First-principles data

Crystal & Space group & Method & Result \\
\hline
CsBePaS$_4$ & P2$_1$/m, No. 11 & r²SCAN+rVV10 & mean Bader charge (Cs) 0.83 e; mean Bader charge (Be) 1.66 e; mean Bader charge (Pa) 2.36 e; mean Bader charge (S) -1.22 e \\
Au$_5$In$_4$Sn & I4/m, No. 87 & r2SCAN meta-GGA & mean Bader charge (Au) -0.78 e; mean Bader charge (In) 0.78 e; mean Bader charge (Sn) 0.78 e \\